[r2SCAN] Hf4Ru12C3 [P4/mmm]: distance to the convex hull = 64 meV/atom, crystal binding energy relative to isolated atoms = 6.89 eV atom⁻¹, Fermi-level density of states = 0.52 per eV per atom, band value of the electronic specific heat coefficient = 23.4 mJ/(mol K²), crystal density = 12.47 g/cm³, DFT+SOC formation energy = -0.369 eV atom⁻¹
[r2SCAN] Ta4Co5 [I4/mmm]: distance to the convex hull = 127 meV/atom, crystal binding energy relative to isolated atoms = 6.22 eV atom⁻¹, Fermi-level density of states = 0.44 per eV per atom, band value of the electronic specific heat coefficient = 9.36 mJ/(mol K²), crystal density = 13.62 g/cm³, DFT+SOC formation energy = -0.064 eV atom⁻¹
[r2SCAN] ScNi12 [I4/mmm]: distance to the convex hull = 55 meV/atom, crystal binding energy relative to isolated atoms = 4.68 eV atom⁻¹, Fermi-level density of states = 1.40 per eV per atom, band value of the electronic specific heat coefficient = 42.9 mJ/(mol K²), crystal density = 8.33 g/cm³
[r2SCAN] NbWIr2 [P4/mmm]: distance to the convex hull = 56 meV/atom, crystal binding energy relative to isolated atoms = 7.60 eV atom⁻¹, Fermi-level density of states = 0.65 per eV per atom, band value of the electronic specific heat coefficient = 6.08 mJ/(mol K²), crystal density = 17.9 g/cm³, DFT+SOC formation energy = -0.429 eV atom⁻¹
[r2SCAN] Y4SiPSe2 [P2/m]: distance to the convex hull = 0.0 meV/atom, crystal binding energy relative to isolated atoms = 5.50 eV atom⁻¹, Fermi-level density of states = 0.22 per eV per atom, band value of the electronic specific heat coefficient = 4.24 mJ/(mol K²), crystal density = 4.92 g/cm³
[r2SCAN] BaPdGa [Pbcm]: distance to the convex hull = 83 meV/atom, crystal binding energy relative to isolated atoms = 3.61 eV atom⁻¹, Fermi-level density of states = 0.39 per eV per atom, band value of the electronic specific heat coefficient = 2.79 mJ/(mol K²), crystal density = 7.00 g/cm³
[r2SCAN+rVV10] Bi3Te2Se [P-3m1]: distance to the convex hull = 26 meV/atom, crystal binding energy relative to isolated atoms = 2.82 eV atom⁻¹, Fermi-level density of states = 0.019 per eV per atom, band value of the electronic specific heat coefficient = 0.24 mJ/(mol K²), crystal density = 8.01 g/cm³, DFT+SOC formation energy = -0.201 eV atom⁻¹
[r2SCAN] Mg3Co2Ga7 [C2/c]: distance to the convex hull = 0.0 meV/atom, crystal binding energy relative to isolated atoms = 3.08 eV atom⁻¹, Fermi-level density of states = 0.39 per eV per atom, band value of the electronic specific heat coefficient = 11.0 mJ/(mol K²), crystal density = 5.79 g/cm³
[r2SCAN] La2Pt4CuAs3 [P-4m2]: distance to the convex hull = 76 meV/atom, crystal binding energy relative to isolated atoms = 5.27 eV atom⁻¹, Fermi-level density of states = 0.43 per eV per atom, band value of the electronic specific heat coefficient = 10.2 mJ/(mol K²), crystal density = 11.59 g/cm³, DFT+SOC formation energy = -0.940 eV atom⁻¹
[r2SCAN+rVV10] InTi5Te8 [C2/m]: distance to the convex hull = 23 meV/atom, crystal binding energy relative to isolated atoms = 4.16 eV atom⁻¹, Fermi-level density of states = 0.37 per eV per atom, band value of the electronic specific heat coefficient = 12.3 mJ/(mol K²), crystal density = 6.23 g/cm³, DFT+SOC formation energy = -0.780 eV atom⁻¹
[r2SCAN+rVV10] Eu3CdO [Pm-3m]: distance to the convex hull = 0.0 meV/atom, crystal binding energy relative to isolated atoms = 3.68 eV atom⁻¹, Fermi-level density of states = 1.25 per eV per atom, band value of the electronic specific heat coefficient = 14.70 mJ/(mol K²), crystal density = 7.75 g/cm³
[r2SCAN] LaAuSi2 [Cmcm]: distance to the convex hull = 50 meV/atom, crystal binding energy relative to isolated atoms = 4.86 eV atom⁻¹, Fermi-level density of states = 0.28 per eV per atom, band value of the electronic specific heat coefficient = 2.60 mJ/(mol K²), crystal density = 7.88 g/cm³, DFT+SOC formation energy = -0.718 eV atom⁻¹
[r2SCAN+rVV10] KZrTe2 [R3m]: distance to the convex hull = 22 meV/atom, crystal binding energy relative to isolated atoms = 4.14 eV atom⁻¹, Fermi-level density of states = 0.57 per eV per atom, band value of the electronic specific heat coefficient = 5.32 mJ/(mol K²), crystal density = 5.16 g/cm³, DFT+SOC formation energy = -1.150 eV atom⁻¹
[r2SCAN] Ni2RhInB [P4/mmm]: distance to the convex hull = 91 meV/atom, crystal binding energy relative to isolated atoms = 4.96 eV atom⁻¹, Fermi-level density of states = 0.62 per eV per atom, band value of the electronic specific heat coefficient = 7.25 mJ/(mol K²), crystal density = 9.24 g/cm³
[r2SCAN] LaMg11Al [C2/m]: distance to the convex hull = 12 meV/atom, crystal binding energy relative to isolated atoms = 2.11 eV atom⁻¹, Fermi-level density of states = 0.37 per eV per atom, band value of the electronic specific heat coefficient = 11.4 mJ/(mol K²), crystal density = 2.36 g/cm³
[r2SCAN+rVV10] Tl5I6 [C2/m]: distance to the convex hull = 59 meV/atom, crystal binding energy relative to isolated atoms = 2.47 eV atom⁻¹, Fermi-level density of states = 0.51 per eV per atom, band value of the electronic specific heat coefficient = 13.2 mJ/(mol K²), crystal density = 6.43 g/cm³, DFT+SOC formation energy = -0.537 eV atom⁻¹